Simulation summary

Q: What does HSE06 hybrid DFT give for MgZn4Se3Te2 (R3m) (+1% biaxial strain in the (0001) plane)?
A: The relative change in the (0001) interplanar spacing is -0.604 %.

Q: What does r2SCAN meta-GGA give for trigonal Rh₂In₂Sn (P3̄m1) (+3% biaxial strain in the (0001) plane)?
A: The relative change in the (0001) interplanar spacing is -1.892 %.

Task: estimate the r2SCAN meta-GGA result for trigonal yttrium orthoaluminate (YAlO₃) (P3m1) (-2% biaxial strain in the (0001) plane).
Answer: relative change in the (0001) interplanar spacing 2.700 %

Q: What does DFT (PBEsol) give for trigonal CsScMnI₆ (P312) (+3% biaxial strain in the (0001) plane)?
A: The relative change in the (0001) interplanar spacing is -4.107 %.

Task: estimate the r2SCAN meta-GGA result for Ta2WSiC4 (P3m1) (+2.25% biaxial strain in the (0001) plane).
Answer: relative change in the (0001) interplanar spacing -2.021 %

Task: estimate the HSE06+D3 result for Ga6Al2Se5S3 (P3m1) (+1.5% biaxial strain in the (0001) plane).
Answer: relative change in the (0001) interplanar spacing -0.263 %

Task: estimate the r2SCAN meta-GGA result for Ga2B5N6P (R3m) (-1% biaxial strain in the (0001) plane).
Answer: relative change in the (0001) interplanar spacing 0.322 %

Q: What does r2SCAN meta-GGA give for Sn2GeSi (R3m) (-3% biaxial strain in the (0001) plane)?
A: The relative change in the (0001) interplanar spacing is 1.353 %.